* KCeSe4 (P4/nbm): r2SCAN+rVV10 energy above hull 21 meV/atom, cohesive energy 4.04 eV/atom, density 4.91 g/cm³
* C2H6ONCl (P21/m): r2SCAN+rVV10 energy above hull 119 meV/atom, cohesive energy 4.05 eV/atom, density 1.49 g/cm³
* C18H15ClN4O2 (P-1): r2SCAN+rVV10 energy above hull 236 meV/atom, cohesive energy 5.12 eV/atom, density 1.53 g/cm³
* K3SmB2O6 (Pnma): DFT-r2SCAN (remark: 4f levels left out) energy above hull 0.0 meV/atom, density 3.58 g/cm³